DFT results

compound & space group & functional & remark & ΔH$_{mix}$ relative to Pb$_{2}$TeBr$_{2}$ (R-3m) and Ca$_{2}$TeBr$_{2}$ (R-3m) [meV per atom] \\
\hline
CaPb$_{3}$Te$_{2}$Br$_{4}$ & #6 & HSE06 & doubtful: it includes the strain energy of another functional's geometry & -6.062 \\